Simulation summary

Q: What does DFT-r2SCAN give for neodymium magnesium tin oxide (Nd2MgSnO6) [#14] (remark: 4f levels left out)?
A: The E_above_hull is 0.0 meV atom⁻¹, the D_calc is 6.92 g cm⁻³ and the formation energy with SOC is -3.029 eV/atom.

Task: estimate the DFT-r2SCAN result for RbIn(PO4)(OH) [P43212].
Answer: E_above_hull 0.0 meV atom⁻¹, crystal binding energy relative to isolated atoms 4.68 eV/atom and D_calc 4.16 g cm⁻³
As measured, RbIn(PO4)(OH) (tetragonal) has a density of 4.2 g/cm³ (calculated from X-ray cell).